First-principles data

Crystal, Space group, System, Theory, Remark, Result
GaO8RuSr4, Cmmm, "neutral Sr vacancy defect (v_Sr) (site 1 of 2), 28-atom host supercell, chemical potentials taken from the elemental phases", r2SCAN+D3(BJ)-ATM, not the ground state, E_form 8.6 eV
BaCuNiSi, P-6m2, -, r2SCAN meta-GGA, -, lightness in the CIE L*a*b* color space 76; CIELAB a* -2; CIE b* 11; C* (CIELAB color) 11
BaCu4F16K2, P422, (112) surface plane, r2SCAN meta-GGA, -, surface ionisation energy 8.3 eV
BBaFO3Zn, P-6, -, r2SCAN meta-GGA, signs depend on the cell's orientation, ionic Pockels tensor component r11^ion -0.84 pm/V; ionic Pockels tensor component r22^ion -0.66 pm/V
TiTaC2, P4/mmm, at 600 K, r2SCAN meta-GGA, "metallic, and in good metals electrons carry most of the heat; by r2SCAN, their part is 49 W/(m K) at 300 K; the lattice part leaves out scattering by electrons, so may be too high", lattice thermal conductivity (κ_l) along [100] 18 W/m-K; lattice thermal conductivity along [010] 18 W/m-K; LTC along the c-axis 11 W/m-K
NbAl12, Im-3, -, r2SCAN meta-GGA, -, volume 17 Å3/atom
"tetragonal CuInSe2(101)/tetragonal ZnGeAs2(101) junction, fit 2", -, -, r2SCAN+rVV10, -, separation work 0.81 J/m²; smallest atom-to-atom distance between the two slabs 2.45 Å; interface dipole energy 0.04 eV
ScHfZrRh, P4mm, -, r2SCAN meta-GGA, -, width of the hyperbolic region 0.00 eV; mean imaginary dielectric constant ε₂ due to interband transitions at wavelengths of 800 to 2500 nm 40
CNV2W2, I-4m2, -, HSE06 hybrid DFT, -, calculated electronic band gap 0.0 eV
non-crystalline Zr-Ta-Hf-O (cation ratio Zr:Ta:Hf = 48:42:10), -, -, r2SCAN+rVV10, a learned potential made the glass; this method failed its lab check; its conductivities tend to be low, Allen-Feldman thermal conductivity at room temperature 0.883 W/m-K; coefficient of thermal diffusivity at room temperature 0.357 mm²/s
AsCNb2 MAX phase, P6_3/mmc, -, PBE+D3, -, volume 14 Å3/atom
Ti3Fe2Ga3, P-62m, "(11-20) surface, ending in Ti over 2 Fe", r2SCAN meta-GGA, -, E_vac − E_F 4.2 eV
Ag2GeHgS2Te2, C2, -1.5% [010] uniaxial strain, DFT (PBEsol), -, lowest optical-branch frequency at the BZ center (negative for an imaginary mode) 23.91 cm⁻¹
Au2CoF8, P2_1/c, -, r2SCAN+U, -, m_e* (26° from [101]) 0.95 m_e; m_e* (11° from [10−1]) 2.1 m_e
BiK3Te3, P2_13, -, r2SCAN+rVV10, without LO-TO splitting, ω_max(Γ) 149 cm⁻¹
CuInMn2Te4, I-42m, -, r2SCAN meta-GGA, -, electron effective mass m* 0.62 m_e
CuF8Sr2, P-1, -, r2SCAN meta-GGA, -, net spin moment 0.1 Bohr magnetons per atom
IrPtSbSiSn, Cmc2_1, -, r2SCAN+rVV10, -, volume 19 Å3/atom
Al2Ca4Mn2O11, Fmmm, -, r2SCAN+U, -, energy separation to the next valence band of the same spin 0.64 eV
Cu3NiPt2, C2/m, -, PET-OMat-S (machine-learned potential), -, lowest optical-branch frequency at the BZ center (negative for an imaginary mode) 83.02 cm⁻¹
Ca3Ir2Si3, Cmcm, -, r2SCAN meta-GGA, -, volume 21 Å3/atom
HfNiRuZn, Pmmm, -, r2SCAN meta-GGA, -, shortest Hf–Ru bond length 2.65 Å; shortest Ni–Zn bond length 2.65 Å
Au6Mn2Rh, C2/m, -, r2SCAN meta-GGA, -, single-crystal elastic constant C11 186 GPa; single-crystal elastic constant C12 132 GPa; single-crystal elastic constant C13 115 GPa; single-crystal elastic constant C22 182 GPa; single-crystal elastic constant C23 132 GPa; single-crystal elastic constant C33 190 GPa
Hf2N2O, I4/mmm, "C at the O position (C_O), at the defect's most favorable μ limit", r2SCAN with HSE06 band edges, -, ΔH_f (E_F = E_VBM + E_g/2) 4.21 eV